Computed values

## V9Co2As4 (space group P4/mbm)
GGA-PBE results
conventional cell volume (Z = 2): 411.9 Å³
volume per atom: 13.73 Å³

## Bi7V8WO32 (space group No. 1)
r2SCAN meta-GGA results
conventional cell volume: 642.2 Å³
number of formula units Z: 1

## RePt2 (space group No. 63)
r2SCAN meta-GGA results
unit cell volume: 179.0 Å³
number of formula units Z: 4

## MgCu2Ga (space group No. 123)
DFT-LDA results
conventional cell volume: 53.34 Å³
number of atoms in the cell: 4

## KMnFeAs2 (space group No. 66)
r2SCAN meta-GGA results
cell volume V (Z = 4): 455.6 Å³

## ThTe2I2 (space group No. 12)
r2SCAN+rVV10 results
unit cell volume: 802.0 Å³
number of atoms in the cell: 20
volume per atom: 40.10 Å³

## Au6ZnGa (space group No. 69)
GGA-PBEsol results
unit-cell volume (32 atoms): 523.6 Å³
volume per atom: 16.36 Å³

## CrTi3ZrN5 (space group No. 107)
PET-OMat-S (machine-learned potential) results
conventional cell volume (20 atoms): 202.0 Å³

## Ca23MgTi4O32 (space group No. 65)
r2SCANh results
unit cell volume: 1644 Å³
number of atoms in the cell: 120

## MoTiGaC (space group No. 164)
r2SCAN meta-GGA results
unit cell volume (8 atoms): 107.0 Å³

## BaVO2H (space group P4/mmm)
BLYP results
unit cell volume: 66.56 Å³
number of atoms in the cell: 5

## Li4RhN2 (space group No. 194)
r2SCAN meta-GGA results
cell volume V (14 atoms): 139.7 Å³
volume per atom: 9.980 Å³

## Co3Si (space group No. 140)
r2SCAN meta-GGA results
volume of the conventional unit cell (Z = 4): 169.4 Å³
volume per atom: 10.59 Å³

## NaCa6MnW8O32 (space group No. 1)
r2SCAN+U+rVV10 results
cell volume V: 598.6 Å³
number of atoms in the cell: 48

## ZnScInSe3 (space group P21/m)
r2SCAN+rVV10 results
conventional cell volume: 300.8 Å³
number of formula units Z: 2

## ScSnIO6 (space group No. 149)
MACE-MPA-0 (machine-learned potential) results
volume of the conventional unit cell (Z = 1): 133.7 Å³

## TaNbN2 (space group P-3m1)
MS-B86bl results
unit cell volume (4 atoms): 43.14 Å³

## PdPtTe3 (space group R-3m)
r2SCAN+rVV10 results
volume of the conventional unit cell (hexagonal axes): 714.3 Å³
number of atoms in the cell: 30

## ordered Cd0.5Zn0.5Te (space group No. 122)
PET-MAD-S 1.6 (machine-learned potential) results
conventional cell volume: 506.8 Å³
number of atoms in the cell: 16

## RuBi4Br2 (space group No. 87)
r2SCAN+D3(BJ) results
unit cell volume: 880.8 Å³
number of atoms in the cell: 28
volume per atom: 31.46 Å³

## Ag2InGaS4 (space group No. 82)
PET-MAD-S 1.6 (machine-learned potential) results
cell volume: 368.6 Å³
number of formula units Z: 2

## Zn2SSe (space group No. 156)
PET-OMAD-S (machine-learned potential) results
cell volume: 83.06 Å³
number of formula units Z: 1

## CoO (space group No. 194)
r2SCAN+U results
conventional cell volume (Z = 6): 116.4 Å³

## FeCoPt3Ni4 (space group No. 8)
r2SCAN meta-GGA results
unit cell volume: 225.0 Å³
number of formula units Z: 2
volume per atom: 12.50 Å³

## S2O7I3Cl3 (space group No. 1)
r2SCAN+D4 results
cell volume (15 atoms): 342.1 Å³
volume per atom: 22.81 Å³

## ordered ZnSe0.75Te0.25 (space group No. 156)
PBEsol+D3(BJ) results
volume of the unit cell (8 atoms): 183.4 Å³

## Sc3CoIn (space group No. 194)
PET-OMat-S (machine-learned potential) results
conventional cell volume: 212.9 Å³
number of formula units Z: 2
volume per atom: 21.29 Å³

## ZrMnO4 (space group No. 14)
r2SCAN meta-GGA results
volume of the conventional unit cell: 131.5 Å³
number of formula units Z: 2

## SbOI (space group No. 129)
r2SCAN+rVV10 results
unit cell volume: 138.4 Å³
number of formula units Z: 2

## MoRu3Al2 (space group No. 123)
GGA-PBEsol results
unit cell volume (Z = 1): 81.61 Å³

## MnCrO4 (space group No. 63)
r2SCAN+U results
cell volume V: 303.8 Å³
number of atoms in the cell: 24
volume per atom: 12.66 Å³

## RbBaHgBi (space group No. 216)
r2SCAN+rVV10 results
volume of the unit cell (Z = 4): 606.1 Å³